According to HSE06 with spin-orbit coupling where it matters, over all directions, LuAlO₃ (LuAP) [Pnma] has a me* of 0.43 m_e.
According to r2SCAN meta-GGA, the (010) surface of TbPt2Si [Pnma] (ending in Pt over TbSi) has a change in distance of the outermost Pt atoms from the slab midplane on relaxation of -0.20 Å.
According to r2SCAN meta-GGA, ScFeSi2 [Cmce] has an elastic constant C11 of 297 GPa, an elastic constant C12 of 49.0 GPa, an elastic constant C13 of 69.3 GPa, an elastic constant C22 of 259 GPa, an elastic constant C23 of 63.9 GPa and an elastic constant C33 of 323 GPa.
At the r²SCAN+rVV10 level, Co₂SbTe₂ [P6₃/mmc] shows a density of states at the Fermi level of 0.50 per eV per atom.
At the r2SCAN meta-GGA level, LaCoPdGe₂ [I4̄m2] shows an elastic shear modulus of 60.8 GPa, an E-modulus of 154 GPa, a Poisson ratio (ν) of 0.26, a mass density of 8.01 g/cm3, a hydrostatic bulk modulus of 108 GPa and an elastic anisotropy index Aᵁ of 0.18.
According to r²SCAN+rVV10, tantalum nitride (101̄0) [P6̄m2] on top of cubic chromium(100) has a work per unit area to separate the interface into two free surfaces of 4.35 J/m^2, a shortest distance across the interface of 1.93 Å and a Φ(TaN) − Φ(Cr) of 1.59 eV.
At the r2SCAN meta-GGA level, ThCF [C2/m] shows a compression modulus of 114 GPa.
At the r2SCAN meta-GGA level, NaSb5O8 [P-1] shows a VB1–VB2 splitting of 0.10 eV.
At the r²SCAN+U level, LaCrTaO₆ [P3̄1c] shows a logarithmic volume derivative of the magnetic moment of 0.32 and a hydrostatic bulk modulus of 150 GPa.
According to GGA-PBEsol, Mn2CrSi [I4/mmm] (remark: doubtful) has a net spin moment of 0.28 Bohr magnetons per atom.
At the HSE06 with spin-orbit coupling where it matters, over all directions level, TiSe2S [P21/m] (carriers: both) shows a me* of 0.32 m_e.
According to r2SCAN meta-GGA, TiAs (titanium arsenide) [P6₃/mmc] has a titanium electric field gradient (Vzz) of -1.76 ×10²¹ V/m², a ηQ(Ti) of 0.00, a size of the Ti NMR quadrupolar coupling CQ of 10.5 MHz and a max. NQR freq. (Ti) of 2.26 MHz.